Computed values

Calculations on MgFeGe$_{2}$O$_{6}$ (C2/c) with Boltzmann equation in r2SCAN+U (remark: without scattering by spins) yield a κ$_{L}$,max/κ$_{L}$,min at room temperature from the r²SCAN+U phonon BTE of 1.63, a lattice thermal conductivity along the least conductive direction at room temperature (BTE, r2SCAN+U) of 8.45 W m⁻¹ K⁻¹ and a r2SCAN+U direction-averaged lattice thermal conductivity κ$_{L}$ at room temperature of 10.32 W m⁻¹ K⁻¹. With Boltzmann equation in r2SCAN+U, we obtain for orthorhombic CuNb$_{2}$O$_{6}$ (remark: without scattering by spins) a κ$_{L}$,max/κ$_{L}$,min at room temperature from the r²SCAN+U phonon BTE of 1.53, a lattice thermal conductivity along the least conductive direction at room temperature (BTE, r2SCAN+U) of 3.35 W m⁻¹ K⁻¹ and a r2SCAN+U direction-averaged lattice thermal conductivity κ$_{L}$ at room temperature of 4.47 W m⁻¹ K⁻¹. Calculations on BiCrO3 (Pnma) with Boltzmann equation in r2SCAN+U (remark: without scattering by spins) yield a κ$_{L}$,max/κ$_{L}$,min at room temperature from the r²SCAN+U phonon BTE of 1.14, a lattice thermal conductivity along the least conductive direction at room temperature (BTE, r2SCAN+U) of 1.65 W m⁻¹ K⁻¹ and a r2SCAN+U direction-averaged lattice thermal conductivity κ$_{L}$ at room temperature of 1.75 W m⁻¹ K⁻¹. Calculations on NiTcSb2O6 (C2/c) with Boltzmann equation in r2SCAN+U (remark: without scattering by spins) yield a κ$_{L}$,max/κ$_{L}$,min at room temperature from the r²SCAN+U phonon BTE of 1.28, a lattice thermal conductivity along the least conductive direction at room temperature (BTE, r2SCAN+U) of 4.28 W m⁻¹ K⁻¹ and a r2SCAN+U direction-averaged lattice thermal conductivity κ$_{L}$ at room temperature of 4.76 W m⁻¹ K⁻¹.